Simulation summary

When BiAlSeCl4 [I-4] is calculated with r2SCAN+rVV10, the ΔEf is -1.4 eV atom⁻¹.